Computed values

We ran PBEsol on Fe2Ni3Pt in P4/mmm and found that its lowest ω_opt(Γ) (< 0 if imaginary) is 85.27 cm^-1.

We ran r²SCAN+U+rVV10 on VCu2Br6 in C2/c and found that its mean atomic volume is 26.2 A^3/atom.

When Ca3Ge2As4 in P21/c is calculated with r²SCAN+SOC (remark: The undoped crystal's own electrons and holes change the coefficient by 10 μV/K or more up to 10¹⁸ per cm³ at 900 K, and the second set's often at heavier doping and lower temperature too. Those values hang on the gap, and on giving electrons and holes the same relaxation time. r2SCAN usually makes a gap too narrow. In the DFT code and without spin-orbit coupling, HSE06 gives these bands a gap of 1.22 eV), the thermoelectric power of the undoped crystal at 600 K with density-of-states scattering is 382 uV/K and the thermoelectric power of the undoped crystal at 900 K with density-of-states scattering is 184 uV/K.

We ran r2SCAN on Rh2CaSi2 in I4/mmm and found that its ρλ product along the least favorable axis is 18.7 ×10⁻¹⁶ Ω m².

We ran r²SCAN+rVV10 with HSE06 band edges on cubic SiGe(110) on top of tetragonal Zn3P2(100) and found that its VBO (film relative to the substrate) is 0.341 eV and its CBO (film relative to the substrate) is 0.178 eV.

When Ba3SiSe5 in I4/mcm is calculated with PBEsol (remark: without LO-TO splitting), the highest Γ-point phonon frequency is 435 cm^-1.

We ran r2SCAN on BiMg3Sc4 in C2/m and found that its mean Bader atomic volume of scandium is 18.7 Å^3, its mean Bader atomic volume of magnesium is 23.2 Å^3 and its mean Bader atomic volume of bismuth is 43.4 Å^3.

We ran r2SCAN on SbNiF6 in R-3 (at 3 GPa) and found that its DOS within ~0.2 eV of EF is 0.245 states/eV per atom, its spin polarization ratio near the Fermi energy is -80.07 % and its maximum local spin moment is 1.660 μB.